First-principles data

Nb₂Ge (space group P6̄2m) | r²SCAN | unit cell volume (9 atoms) 154.1 Å³
CdHg₅SSe₅ (space group P3m1) | PBEsol | unit cell volume 339.8 Å³ | number of atoms in the cell 12
Si2GeN4 (space group P21/m) | PBE | unit cell volume (14 atoms) 158.2 Å³
H₃Se₂ (space group P1) | HSE06+D3 (remark: doubtful: two programs disagree under rev-vdW-DF2) | unit-cell volume 190.6 Å³ | number of formula units Z 2
MgPt4Ni3Pd (space group Fmm2) | MACE-MPA-0 (machine-learned potential) | cell volume (36 atoms) 509.8 Å³
LiBiCl₄ (space group C2/m) | SevenNet-l3i5+D3(BJ) (machine-learned potential) | volume of the conventional unit cell (12 atoms) 306.2 Å³
Sr₃Ca₅Mn₃Fe₅O₂₄ (space group P1) | r2SCAN+U | cell volume (Z = 1) 436.0 Å³
Ca2Ta2O7 (space group C2/m) | SevenNet-0 (machine-learned potential) | cell volume V (22 atoms) 364.1 Å³
SnGeTe₃S (space group P1) | PBEsol+D3 | volume of the unit cell 183.1 Å³ | number of formula units Z 1 | volume per atom 30.52 Å³
greenockite (CdS) | LDA | unit-cell volume 97.72 Å³ | number of atoms in the cell 4 | volume per atom 24.43 Å³
MgAuAl₄ (space group C2/m) | HSE06 | unit-cell volume 205.0 Å³ | number of atoms in the cell 12 | volume per atom 17.08 Å³
Cd4Sn2STe5 (space group P3m1) | MACE-MPA-0 (machine-learned potential) | unit cell volume 345.1 Å³ | number of atoms in the cell 12 | volume per atom 28.76 Å³
Hf₅CN₄ (space group R3̄m) | PBEsol | volume of the unit cell (hexagonal axes, Z = 3) 345.3 Å³
Sc₂Te₃ (space group P3m1) | r2SCAN+rVV10 | volume of the conventional unit cell 167.7 Å³ | number of atoms in the cell 5
TaCrN₂ (space group P3m1) | PBE | unit cell volume (4 atoms) 47.27 Å³
SrTiSi₂O₇·3H₂O (space group P1) | r²SCAN | volume of the unit cell (Z = 2) 392.4 Å³ | volume per atom 9.810 Å³
MgAg₃Sn (space group Cmcm) | r2SCAN+rVV10 | unit cell volume 371.6 Å³ | number of formula units Z 4
MgTi₂C (space group P6₃/mmc) | r²SCAN | unit cell volume (Z = 2) 123.8 Å³
Mg₄P₂Po (space group Fd3̄m) | r2SCANh | unit cell volume 1415 Å³ | number of atoms in the cell 56
TaRu₃Al₂ (space group P4/mmm) | PBEsol | unit cell volume (Z = 1) 84.16 Å³
W3MoS8 (space group Cm) | PBE+D3(BJ) | cell volume V 415.7 Å³ | number of formula units Z 2
Sr₃MgCo₂O₆ (space group C2) | PBEsol (remark: not the ground state) | unit cell volume (Z = 2) 352.6 Å³
Sm3Co2Ge4 (space group C2/m) | r²SCAN | unit-cell volume (Z = 2) 355.0 Å³
α-Ti | AM05 | unit cell volume 33.55 Å³ | number of atoms in the cell 2 | volume per atom 16.78 Å³
La₂InAl₂Sb (space group Imm2) | PET-OMat-S (machine-learned potential) | volume of the unit cell (12 atoms) 326.2 Å³
SrTi₂O₄ (space group Cmcm) | r²SCAN | unit cell volume 319.5 Å³ | number of formula units Z 4
YPt (space group Cmcm) | r²SCAN | volume of the conventional unit cell (Z = 4) 177.0 Å³ | volume per atom 22.13 Å³
AuSbS₂ (space group R3̄m) | PET-OMat-S (machine-learned potential) | cell volume V (hexagonal axes, Z = 3) 252.3 Å³ | volume per atom 21.03 Å³
K₆Mo₂O₉ (space group Fm3̄m) | r2SCANh | unit cell volume 1391 Å³ | number of formula units Z 4 | volume per atom 20.45 Å³
brownmillerite Sr₂In₂O₅ | r²SCAN | conventional cell volume 561.6 Å³ | number of atoms in the cell 36
CoPd₁₂Cu₆ (space group R3̄) | r²SCAN | cell volume (hexagonal axes, 57 atoms) 786.6 Å³
RbNi₂As₂ (space group I4/mmm) | r²SCAN | cell volume 214.4 Å³ | number of formula units Z 2